Simulation summary

compound	space group	theory	result
tetragonal Rh9HfSc2	P4/mmm, #123	DFT-r2SCAN	smallest rhodium–rhodium separation d_min 2.75 angstrom; nearest-neighbour bond length d(Hf–Rh) 2.76 angstrom; nearest-neighbour bond length d(Sc–Rh) 2.76 angstrom
monoclinic C6H6NO6PZn	P21/m, #11	r²SCAN+rVV10	nearest-neighbour bond length d(Zn–O) 2.03 angstrom
tetragonal Sn4GaPd3Y2	P-4m2, #115	DFT-r2SCAN	nearest-neighbour bond length d(Pd–Sn) 2.56 angstrom; nearest-neighbour bond length d(Ga–Sn) 2.71 angstrom; nearest-neighbour bond length d(Y–Sn) 3.28 angstrom
rhombohedral CoNa6Cl8	R-3m, #166	r²SCAN+U	nearest-neighbour bond length d(Co–Cl) 2.49 angstrom; nearest-neighbour bond length d(Na–Cl) 2.78 angstrom
monoclinic PuTb2Ca3N6	C2/m, #12	DFT-r2SCAN	nearest-neighbour bond length d(Pu–N) 2.18 angstrom; nearest-neighbour bond length d(Tb–N) 2.43 angstrom; nearest-neighbour bond length d(Ca–N) 2.48 angstrom
rhombohedral Np3Na3GeS8	R-3m, #166	DFT-r2SCAN	nearest-neighbour bond length d(Ge–S) 2.70 angstrom; nearest-neighbour bond length d(Np–S) 2.73 angstrom; nearest-neighbour bond length d(Na–S) 2.90 angstrom
rhombohedral Ga7Se10	R32, #155	r²SCAN+rVV10	nearest-neighbour bond length d(Ga–Se) 2.34 angstrom; smallest gallium–gallium separation d_min 2.45 angstrom
Nd2Cu2O5	Pbam	DFT-r2SCAN	nearest-neighbour bond length d(Cu–O) 1.89 angstrom; nearest-neighbour bond length d(Nd–O) 2.47 angstrom
Ta5Rh	Cmmm	DFT-r2SCAN	nearest-neighbour bond length d(Ta–Rh) 2.76 angstrom; smallest tantalum–tantalum separation d_min 2.80 angstrom
tetragonal In2Ag4La	I4/mmm, #139	DFT-r2SCAN	smallest silver–silver separation d_min 2.77 angstrom; smallest indium–indium separation d_min 2.87 angstrom; nearest-neighbour bond length d(La–Ag) 3.15 angstrom
YZrIn2	P4/mmm	DFT-r2SCAN	nearest-neighbour bond length d(Zr–In) 3.14 angstrom; smallest yttrium–yttrium separation d_min 3.27 angstrom
monoclinic Ni5B2	C2/c, #15	DFT-r2SCAN	nearest-neighbour bond length d(Ni–B) 1.98 angstrom
monoclinic HoI2Cl	C2/m, #12	r²SCAN+rVV10	nearest-neighbour bond length d(Ho–Cl) 2.63 angstrom; nearest-neighbour bond length d(Ho–I) 3.00 angstrom
tetragonal AlMg30CuO32	P4/mmm, #123	DFT-r2SCAN	nearest-neighbour bond length d(Al–O) 1.85 angstrom; nearest-neighbour bond length d(Mg–O) 2.02 angstrom; nearest-neighbour bond length d(Cu–O) 2.18 angstrom
orthorhombic ZnPt3Sc3	Cmcm, #63	DFT-r2SCAN	nearest-neighbour bond length d(Pt–Zn) 2.53 angstrom; nearest-neighbour bond length d(Sc–Pt) 2.62 angstrom
monoclinic Tc2CaBa2N6	C2/m, #12	DFT-r2SCAN	nearest-neighbour bond length d(Tc–N) 1.75 angstrom; nearest-neighbour bond length d(Ca–N) 2.42 angstrom; nearest-neighbour bond length d(Ba–N) 2.87 angstrom
Ni2RhCu5	Pbam	DFT-r2SCAN	smallest copper–copper separation d_min 2.49 angstrom; nearest-neighbour bond length d(Ni–Cu) 2.50 angstrom; nearest-neighbour bond length d(Ni–Rh) 2.53 angstrom
orthorhombic NH4FeMo2O8	Pnma, #62	r²SCAN+U	nearest-neighbour bond length d(N–H) 1.02 angstrom; nearest-neighbour bond length d(Mo–O) 1.71 angstrom; nearest-neighbour bond length d(Fe–O) 1.99 angstrom
hexagonal ordered PtIn0.5Al0.5	P63/mmc, #194	DFT-r2SCAN	nearest-neighbour bond length d(Pt–Al) 2.54 angstrom; nearest-neighbour bond length d(Pt–In) 2.80 angstrom
tetragonal ZnAu2Ag	P4/mmm, #123	DFT-r2SCAN	nearest-neighbour bond length d(Au–Zn) 2.70 angstrom; nearest-neighbour bond length d(Ag–Au) 2.91 angstrom
Ra2NiPaO6	Fm-3m	r²SCAN+U	nearest-neighbour bond length d(Ni–O) 2.07 angstrom; nearest-neighbour bond length d(Pa–O) 2.16 angstrom; nearest-neighbour bond length d(Ra–O) 2.99 angstrom
hexagonal AuCo6P4	P-6m2, #187	DFT-r2SCAN	nearest-neighbour bond length d(Co–P) 2.18 angstrom; nearest-neighbour bond length d(Au–P) 2.70 angstrom
triclinic C13H14BrCuN3O6	P-1, #2	r²SCAN+rVV10	nearest-neighbour bond length d(H–O) 0.98 angstrom; nearest-neighbour bond length d(H–C) 1.08 angstrom; nearest-neighbour bond length d(N–O) 1.25 angstrom; nearest-neighbour bond length d(N–C) 1.29 angstrom; nearest-neighbour bond length d(C–O) 1.30 angstrom; smallest carbon–carbon separation d_min 1.37 angstrom
KNa4Cu3Cl12	Im-3	DFT-r2SCAN	nearest-neighbour bond length d(Cu–Cl) 2.25 angstrom; nearest-neighbour bond length d(Na–Cl) 2.75 angstrom; nearest-neighbour bond length d(K–Cl) 3.65 angstrom
post-perovskite calcium ruthenium trioxide	-	DFT-r2SCAN	nearest-neighbour bond length d(Ru–O) 1.95 angstrom; nearest-neighbour bond length d(Ca–O) 2.35 angstrom
rhombohedral TiBiS2	R-3m, #166	DFT-r2SCAN	nearest-neighbour bond length d(Ti–S) 2.45 angstrom; nearest-neighbour bond length d(Bi–S) 2.85 angstrom
CoAl2O4	P3m1	r²SCAN+U	nearest-neighbour bond length d(Al–O) 1.81 angstrom; nearest-neighbour bond length d(Co–O) 1.93 angstrom
Na2CdPdF6	P21/c	DFT-r2SCAN	nearest-neighbour bond length d(Pd–F) 1.97 angstrom; nearest-neighbour bond length d(Cd–F) 2.11 angstrom; nearest-neighbour bond length d(Na–F) 2.20 angstrom
ScPd6Tl	P4/mmm	DFT-r2SCAN	smallest palladium–palladium separation d_min 2.80 angstrom; nearest-neighbour bond length d(Sc–Pd) 2.80 angstrom; nearest-neighbour bond length d(Pd–Tl) 2.85 angstrom
Ti2VPd9	P4/mmm	DFT-r2SCAN	nearest-neighbour bond length d(Ti–Pd) 2.72 angstrom; smallest palladium–palladium separation d_min 2.74 angstrom; nearest-neighbour bond length d(V–Pd) 2.75 angstrom
monoclinic In2RhLa8	C2/m, #12	DFT-r2SCAN	nearest-neighbour bond length d(La–Rh) 2.73 angstrom; smallest lanthanum–lanthanum separation d_min 3.12 angstrom; nearest-neighbour bond length d(La–In) 3.41 angstrom
monoclinic PtY2	C2/m, #12	DFT-r2SCAN	nearest-neighbour bond length d(Y–Pt) 2.86 angstrom